Computed values

| Crystal | Space group | Theory | Result |
|---|---|---|---|
| CdHg2Zn2Se5 | No. 119 | LDA | conventional cell volume (20 atoms) 507.0 Å³ |
| PuI2F | No. 160 | r²SCAN+rVV10 | conventional cell volume (hexagonal axes) 356.6 Å³; number of atoms in the cell 12 |